Simulation summary

Q: What does r²SCAN+rVV10 give for C12H9N5PtS2 (space group P-1, No. 2)?
A: The cohesive energy with spin-orbit coupling is 5.10 eV/atom.

Task: estimate the PET-OMAD-S (machine-learned potential) result for Ba2GaTe4 (space group P2_1/m, No. 11).
Answer: volume 35.4 Å³ per atom

Q: What does HSE give for TiNb5 (space group Cmmm)?
A: The energy of formation is 0.03 eV per atom.

Q: What does r²SCAN+U give for Mg2TaVO6 (space group R3, No. 146)?
A: The sizes of spin moments (with spin-orbit coupling, V) is 1.52 μB.